Computed values

Cu2Ga2SeS3 (C2, no. 5), for T = 300 K
functional: DFT-r2SCAN
median free path (heat carriers): 180 nm
median speed (heat carriers): 2.8 km/s
median lifetime (heat carriers): 58 ps